## Ga2NAs (space group R3m)
r²SCAN results
density: 5.651 g/cm³
mean distance to the nearest neighbour: 2.095 Å
lattice constant a: 3.597 Å
lattice constant c: 17.96 Å
mean distance from the N site to its 4 nearest neighbours: 2.096 Å

## non-crystalline As–Te–Se (30 at.% As, 11 at.% Te and 59 at.% Se)
r²SCAN+rVV10 results
remark: a learned potential made the glass
density: 4.551 g/cm³
Young's modulus: 15.073 GPa
mean coordination: 2.333
mean bond length: 2.459 Å
formation energy: 0.002 eV/atom

## InF3 (space group R-3c)
r²SCAN+rVV10 results
density: 5.10 g/cm³
cohesive energy: 4.16 eV/atom
measured: density 4.39 g/cm³ (hexagonal, 298 K), cohesive energy 4.31 eV per atom (heats of formation)

## Sr2MoO4 (space group Pccn)
r²SCAN+U results
density: 5.49 g/cm³
energy above competing phases: -3 meV/atom

## Ta2S (space group P4/nmm)
optB86b-vdW results
density: 12.95 g/cm³
energy above competing phases: 40 meV/atom
states at Fermi level: 0.65 per eV per atom

## CaB (space group Cmcm)
r²SCAN results
density: 2.09 g/cm³
cohesive energy: 4.35 eV/atom
states at Fermi level: 0.406 per eV per atom

## C8H32B6CrO2 (space group P21/c), at 6 GPa
r²SCAN+rVV10 results
remark: not the ground state; doubtful: the run may have ended in a false, metastable or unconverged electronic or spin state
density: 1.475 g/cm³
shortest distance from Cr to its first shell of neighbours: 1.718 Å

## MnSb2Se5 (space group Cc)
r²SCAN+rVV10 results
density: 5.37 g/cm³
energy above competing phases: 80 meV/atom
cohesive energy: 3.18 eV/atom
states at Fermi level: 0.18 per eV per atom

## non-crystalline Ge–Sb–Se (15 at.% Ge, 20 at.% Sb and 65 at.% Se)
r²SCAN+rVV10 results
remark: a learned potential made the glass
density: 4.70 g/cm³

## CsPCl6 (space group R-3m)
r²SCAN+rVV10 results
density: 2.80 g/cm³

## amorphous Zr74Al18Si8 oxide
r²SCAN+rVV10 results
remark: a learned potential made the glass
density: 4.911 g/cm³
Young's modulus: 141.240 GPa
mean coordination of the cations: 5.966
mean bond length: 2.065 Å
formation energy: -3.524 eV/atom

## amorphous Ti69Nb19Hf12 oxide
r²SCAN+rVV10 results
remark: a learned potential made the glass
density: 4.79 g/cm³

## LiCl5 (space group Cm)
r²SCAN+rVV10 results
density: 2.09 g/cm³

## K2MgZnF6 (space group Fm-3m)
r²SCAN results
density: 3.62 g/cm³
energy above competing phases: 1 meV/atom
cohesive energy: 4.22 eV/atom

## Zr2Si (space group P4/nmm)
r²SCAN results
density: 5.936 g/cm³
mean distance to the nearest neighbour: 2.782 Å
lattice constant a: 3.923 Å
lattice constant c: 7.654 Å
mean distance from the Si site to its 9 nearest neighbours: 2.854 Å
measured: Zr2Si (I4/mcm): density 5.8 g/cm³

## BiB2Se6 (space group P2/c)
r²SCAN+rVV10 results
density: 4.52 g/cm³
energy above competing phases: 38 meV/atom
cohesive energy: 3.68 eV/atom

## C6H13NO4 (space group P2/c)
r²SCAN+rVV10 results
density: 1.30 g/cm³

## a-W–Ni–Nb–Mo (62 at.% W, 14 at.% Ni, 13 at.% Nb and 11 at.% Mo)
r²SCAN results
remark: a learned potential made the glass; some cells are partly ordered
density: 15.2 g/cm³

## ZrNiSe5 (space group Pnma)
r²SCAN+rVV10 results
density: 5.73 g/cm³
energy above competing phases: 139 meV/atom
cohesive energy: 4.20 eV/atom
states at Fermi level: 0.07 per eV per atom

## a-Fe–Co–Nb (70 at.% Fe, 16 at.% Co and 14 at.% Nb)
r²SCAN results
remark: a learned potential made the glass
density: 8.046 g/cm³
mean coordination: 12.705
mean bond length: 2.639 Å
formation energy: 0.116 eV/atom

## Al3Cu6Sc2Y (space group C2/m)
r²SCAN results
density: 5.69 g/cm³
energy above competing phases: 23 meV/atom
cohesive energy: 4.26 eV/atom
states at Fermi level: 0.56 per eV per atom

## non-crystalline As–Sb–Se (14 at.% As, 25 at.% Sb and 61 at.% Se)
r²SCAN+rVV10 results
remark: a learned potential made the glass
density: 4.95 g/cm³

## CrCa7Sr8O16 (space group P-1)
r²SCAN0 results
density: 4.38 g/cm³
energy above competing phases: 92 meV/atom

## non-crystalline (Zr0.93Hf0.07)O2
r²SCAN+rVV10 results
remark: a learned potential made the glass
density: 5.83 g/cm³